DFT results

At the PBEsol level, the magnesium cadmium zinc oxide Mg2CdZn3O6 (P3m1) (+1.6% biaxial strain in the (10-10) plane) shows a lowest ω_opt(Γ) (< 0 if imaginary) of 55.06 cm^-1.

According to PET-OMAD-S+D3(BJ) (machine-learned potential), MgCd3Te4 (P-4m2) (on the lattice of MgZn3Te4) has a lowest ω_opt(Γ) (< 0 if imaginary) of -42.85 cm^-1.